Calculated properties

At the r2SCAN level, Al2ScY6 in C2/m (remark: metallic, and in good metals electrons carry most of the heat) shows a bulk-to-shear modulus ratio of 1.83, a longitudinal speed of sound of 4.53 km s⁻¹, a transverse wave speed c_T of 2.55 km s⁻¹, an average acoustic velocity of 2.83 km s⁻¹, a T_Debye of 278 K and a minimum lattice contribution to the thermal conductivity of 0.58 W/m-K. According to r2SCAN, AuSiAs in C2 has a powder d_eff of 145 pm/V, a maximum SHG coefficient d for parallel pump and harmonic polarizations of 255 pm/V and a Miller's rule coefficient Δ of 0.024 pm/V. According to r2SCAN, Al2AgLa in R-3m has a 5d-projected electron count per La site in the occupied bands of 2.4, a lanthanum 5d band centre (filled states only, Fermi level at zero) of -1.96 eV, a 4f-projected electron count per La site in the occupied bands of 0.1, a lanthanum 4f band centre (filled states only, Fermi level at zero) of -1.44 eV, a 4d-projected electron count per Ag site in the occupied bands of 9.7 and a silver 4d band centre (filled states only, Fermi level at zero) of -5.48 eV. At the r2SCAN with HSE06 band edges level, the yttrium vacancy (V_Y) in CoYO3 in Pnma (remark: further charges may be stable) shows a no-phonon line energy for hole trapping by the defect in charge state 0 of 1.64 eV, a reorganization energy for hole capture by the q = 0 defect of 0.22 eV, a mean phonon energy of the q → q + 1 hole-capture transition with q = 0 of 48 meV, a HR factor S, lower limit (h⁺ capture, charge state 0) of 4.5, a classical barrier ΔE_b for non-radiative hole capture in the 0 charge state of 2.33 eV and a luminescence band maximum for radiative capture of a hole by the defect with charge 0 of 1.42 eV.